Simulation summary

[PBE+U] Co₂TlF₆ (P1, triclinic): unit cell volume = 260.5 Å³, number of atoms in the cell = 18
[r2SCAN+rVV10] CuInCl₄ (P4̄2c, tetragonal): unit cell volume = 301.3 Å³, number of formula units Z = 2
[MACE-MPA-0 (machine-learned potential)] FePt2Ni (P4/mmm): unit cell volume (4 atoms) = 55.34 Å³
[r2SCAN+rVV10] YPb₂BiO₆ (C2/m, monoclinic): unit cell volume = 300.2 Å³, number of formula units Z = 2